Calculated properties

crystal	space group	method	net magnetic moment μ [Bohr magnetons per atom]
Ge3Se4	P-3	r2SCAN	0.00
Co₂PdPt	P4/mmm	r2SCAN	1.25
LiCoO2	Fd-3m	r²SCAN+U	0.00
MoO₆U	P2₁/c	r2SCAN	0.00